Calculated properties

Tl3SnF5 [I4cm] by PBE -> unit cell volume (Z = 4) 865.8 Å³
ErAgSi [P-62m] by SevenNet-l3i5 (machine-learned potential) -> conventional cell volume 178.1 Å³, number of formula units Z 3
Ca3PtAl3Si2 [P-62m] by r2SCAN -> cell volume V 179.1 Å³, number of atoms in the cell 9, volume per atom 19.90 Å³
In4Ga2P3As3 [P-4m2] by r2SCAN -> conventional cell volume (12 atoms) 301.5 Å³